Y₂CrFe (R3m); DFT (r2SCAN); states at the Fermi level: 0.87 per eV per atom
In4CrCl7 (C2/m); r²SCAN+U+rVV10; states at the Fermi level: 0.25 per eV per atom
Y₃Co₂Si₇ (Cmmm); DFT (r2SCAN); states at the Fermi level: 0.46 per eV per atom
BaNi6Ga12 (R-3m); DFT (r2SCAN); states at the Fermi level: 0.32 per eV per atom
UCu₂P₂ (P3̄m1); DFT (r2SCAN); states at the Fermi level: 0.28 per eV per atom
Co₂Te₂BrCl (Pmm2); r²SCAN+rVV10; states at the Fermi level: 0.16 per eV per atom
Ca₃ZnIn₃Ge₂ (P6̄2m); DFT (r2SCAN); states at the Fermi level: 0.31 per eV per atom
Ba₃Th₂UN₆ (C2/m); DFT (r2SCAN); states at the Fermi level: 0.21 per eV per atom
YPdAl₁₁ (C2/m); DFT (r2SCAN); states at the Fermi level: 0.43 per eV per atom
AgGa₄Sn (C2/m); DFT (r2SCAN); states at the Fermi level: 0.35 per eV per atom
Zr5AuBi3 (P63/mcm); DFT (r2SCAN); states at the Fermi level: 0.40 per eV per atom
Cs₉Tl₄O₃ (I23); DFT (r2SCAN); states at the Fermi level: 0.36 per eV per atom
Y2MgZr3N6 (C2/m); DFT (r2SCAN); states at the Fermi level: 0.20 per eV per atom
Sr₂Rh₅Si₄ (Fmmm); DFT (r2SCAN); states at the Fermi level: 0.47 per eV per atom
Mg₄PdIn₃ (P4/mmm); DFT (r2SCAN); states at the Fermi level: 0.36 per eV per atom
Ca₂Rh (Fm3̄m); DFT (r2SCAN); states at the Fermi level: 0.85 per eV per atom